Calculations on Sc3Te2Se2 [C2/m] with the Boltzmann equation for a metal (on r2SCAN's electron-phonon coupling, with PBEsol's spin-orbit correction) yield an electron MFP at 300 K (r²SCAN, incl. SOC correction if any) of 8.0 nm, an intrinsic (phonon-limited) resistivity ρ_e-ph at T = 300 K (r²SCAN plus SOC correction, if any) of 39.72 micro-ohm cm, an electrical resistivity of a square nanowire 8 nm wide at 300 K (r2SCAN, with any SOC correction) of 52.9 micro-ohm cm, a Drude momentum relaxation time of electrons at 300 K in r2SCAN, with any spin-orbit coupling correction included of 15.0 fs, an electrical resistivity anisotropy ratio (max/min) of 1.80 and a ρ_el-ph (T = 300 K, lowest-resistivity direction) of 30.85 micro-ohm cm.